DFT results

Ru3CuGa4 (space group R-3m), at 8 GPa; r²SCAN; near-Fermi-level density of states (DOS, window half-width ≈ 0.2 eV) 0.238 states/eV per atom
Co5ZnGe3 (space group #193); r²SCAN; Ge quadrupolar coupling constant C_Q (absolute value) 27.7 MHz; highest nuclear quadrupole resonance frequency of germanium 4.60 MHz